Te6Tl3U2Y (C2/m, no. 12) / hybrid DFT (HSE06) / calculated energy band gap 1.3 eV
Pd4Pt5Rh2 (C2/m, no. 12) / DFT (r2SCAN) / magnetization M 0.5 μB/atom
Pt15AgZn4 (P4/mmm) / DFT (r2SCAN) / product of resistivity and electron mean free path along the least favourable axis 10.7 ×10⁻¹⁶ Ω m²
SrCa2O3 (P-3m1), at 4 GPa / DFT (r2SCAN) / lowest optical phonon frequency at Γ (imaginary shown as negative) 129.5 cm^-1 / Tr(κ_L)/3 at 300 K 13.27 W/mK / lattice contribution to the thermal conductivity normal to the c axis at 300 K 14.34 W/mK / phonon thermal conductivity along the c-axis at 300 K 11.12 W/mK / direction-averaged lattice contribution to the thermal conductivity at 300 K with every element isotopically pure 13.46 W/mK
Ru4Sn3Ti (I4/mmm, no. 139) / DFT (r2SCAN) / calculated band-gap energy (incl. SOC) 0.00 eV
SrCu2GeSe4 (Ama2) / DFT (r2SCAN) (remark: signs depend on the cell's orientation) / linear EO (Pockels) coefficient r33 -2.88 pm/V / linear EO (Pockels) coefficient r51 1.26 pm/V / linear EO (Pockels) coefficient r13 0.64 pm/V / linear EO (Pockels) coefficient r42 -0.63 pm/V / linear EO (Pockels) coefficient r23 -0.61 pm/V
CaGeO3 perovskite (Pnma), electrons / HSE06 with spin–orbit coupling / S at carrier concentration 1e+18 cm⁻³ and T = 900 K -534 μV K⁻¹ / S at carrier concentration 1e+19 cm⁻³ and T = 900 K -337 μV K⁻¹ / S at carrier concentration 1e+20 cm⁻³ and T = 900 K -155 μV K⁻¹
AuInSb2 (Pmm2, no. 25) / DFT-PBEsol / lowest optical phonon frequency at Γ (imaginary shown as negative) -62.23 cm^-1
GeIrPr (Pnma, no. 62) / DFT (r2SCAN) (remark: 4f levels left out) / calculated band-gap energy (incl. SOC) 0.00 eV
ordered ZnSiPSb0.5As0.5 (P1, no. 1) / DFT (r2SCAN) / E_f -0.2 eV atom⁻¹
ordered SrSe0.8S0.2 (I4/mmm, no. 139), p-type transport / r2SCAN with spin–orbit coupling / maximum power factor per unit relaxation time (PF/τ) at 300 K 5.3 ×10¹⁰ W/(m K² s) / maximum power factor per unit relaxation time (PF/τ) at 600 K 13 ×10¹⁰ W/(m K² s) / maximum power factor per unit relaxation time (PF/τ) at 900 K 28 ×10¹⁰ W/(m K² s)
Re3Ga/HfO2 / r2SCAN with HSE06 band edges (remark: a learned potential made the glass; doubtful) / Schottky barrier Φ_p 3.894 eV
Zr3Au2Al (Fd-3m) / DFT (r2SCAN) / average volume per atom 20 Å³/atom
ordered Ga0.25Al0.75N (C2/m, no. 12), under biaxial strain of -2% in the (001) plane / DFT (r2SCAN) / strain energy 13.31 meV per atom / ⟨σ_∥⟩ (tension positive) -12.78 GPa
gallium selenide (Fm-3m, no. 225) / DFT-PBEsol / E_f -0.4 eV atom⁻¹ [expt.: GaSe (phase not stated): formation enthalpy -38.5 kcal/mol (298 K)]
BaAs2 (Pc), Sn on As's site, site 2a at 0.9 0.35 0.71 / DD-RSH-CAM / trap level E_t − E_v (+/0) 0.26 eV / trap depth E_c − E_t (+/0) 0.53 eV / trap level E_t − E_v (0/-) 0.41 eV / trap depth E_c − E_t (0/-) 0.38 eV
KO12Ta3Te2 (Pbcm, no. 57) / DFT (r2SCAN) / minimum tantalum–oxygen bond distance d_min 1.85 Å / minimum tellurium–oxygen bond distance d_min 1.88 Å / minimum potassium–oxygen bond distance d_min 2.90 Å
AgO2Pt (C2/m, no. 12) / DFT (r2SCAN) / minimum platinum–oxygen bond distance d_min 2.01 Å / minimum silver–oxygen bond distance d_min 2.15 Å
C12H20N14Ni (P-1, no. 2) / r2SCAN+rVV10 / density-of-states mass of conduction electrons 1.7 mₑ / effective conduction band density of states (300 K) 5.4e+19 per cm³ / E(next same-spin CB) − E(lowest CB) 0.33 eV / energy of the opposite-spin conduction band minimum above the CBM 0.02 eV / hole eff. mass 5.0 mₑ / hole density-of-states effective mass 5.2 mₑ
Ga2OY4 (I4/mmm, no. 139) / DFT (r2SCAN) / ε_1 at 633 nm 0.19 / imaginary permittivity ε″ at 633 nm 15
NbO6ScSr2 (C2/m, no. 12), p-type transport / r2SCAN with spin–orbit coupling / S at carrier concentration 1e+18 cm⁻³ and T = 600 K 816 μV K⁻¹ / S at carrier concentration 1e+19 cm⁻³ and T = 600 K 617 μV K⁻¹ / S at carrier concentration 1e+20 cm⁻³ and T = 600 K 420 μV K⁻¹ / S at carrier concentration 1e+21 cm⁻³ and T = 600 K 227 μV K⁻¹
Co(CH4N2S)2(SCN)2 (P-1, no. 2) / r2SCAN+rVV10 / constant-volume specific heat capacity at 298 K 0.932 J/(g K)
Al4Au3Ba2Ge (P-4m2, no. 115) / DFT (r2SCAN) / ε″ (interband, 0.5 eV) 90 / ε″ (interband, 0.75 eV) 54 / ε″ (interband, 1 eV) 36 / ε″ (interband, 1.25 eV) 26 / ε″ (interband, 1.5 eV) 21 / ε″ (interband, 2 eV) 17
La2O5Pd2 (P42/m, no. 84) / DFT (r2SCAN) / electronic part of the relative permittivity (ε_el) 6.57 / ionic dielectric constant 11.0 / index of refraction 2.56 / double refraction 0.425 / below-bandgap Fresnel reflectance 0.193 / α_e 19.7 Å³ per formula unit
AlFeO5Ti (Cmc21, no. 36), temperature: 300 K / r2SCAN+U / κ_L,a 9.8 W/mK / b-axis lattice thermal conductivity 9.6 W/mK / lattice thermal conductivity along the c axis 12 W/mK
AgAu2Ga2Sc (11-20) surface (P-3m1, no. 164), 8.9 Å slab / DFT-PBEsol / work function 4.5 eV
Al4C3(0001) [R-3m]/BeS(111)B [F-43m] interface / r2SCAN+rVV10 / work of separation 1.53 J/m^2 / minimum interfacial distance 1.66 Å / dipole-induced potential shift at the interface 0.00 eV
AuBa2RhSr6 (Fm-3m, no. 225) / DFT (r2SCAN) / Ba 5d PDOS at E_F (states/eV/Ba atom) 0.81 / Sr 4d PDOS at E_F (states/eV/Sr atom) 0.44 / Rh 4d PDOS at E_F (states/eV/Rh atom) 0.12 / Au 5d PDOS at E_F (states/eV/Au atom) 0.023
zircon-type hafnium silicate, V_{Si} defect / PBE0 (remark: v_Si(0) can rearrange into a lower defect; v_Si can rearrange into a lower defect) / metastable trap level E_t − E_v (+/0) 0.45 eV
B3La5O13 (P63/m, no. 176) / DFT (r2SCAN) / minimum boron–oxygen bond distance d_min 1.47 Å / minimum lanthanum–oxygen bond distance d_min 2.28 Å
cubic Cl3CsYb / SG4 / lowest optical phonon frequency at Γ (imaginary shown as negative) 43.56 cm^-1 / orientationally averaged electronic relative permittivity ε_r,∞ 2.867 / orientationally averaged refractive index in the long-wavelength limit 1.693 / birefringence Δn (n_e − n_o) 0.000
LaPdSb (P63/mmc) / r2SCAN with spin–orbit coupling (remark: The undoped crystal's own electrons and holes change the coefficient by 10 μV/K or more up to 10²⁰ per cm³ at 300 K, up to 10²⁰ at 600 K and up to 10²⁰ at 900 K, and the second set's often at heavier doping and lower temperature too. Those values, of which some even have their sign reversed, hang on the overlap, and on giving electrons and holes the same relaxation time) / thermopower of the undoped material at 300 K assuming DOS-proportional scattering 72 μV K⁻¹ / thermopower of the undoped material at 600 K assuming DOS-proportional scattering 46 μV K⁻¹ / thermopower of the undoped material at 900 K assuming DOS-proportional scattering 38 μV K⁻¹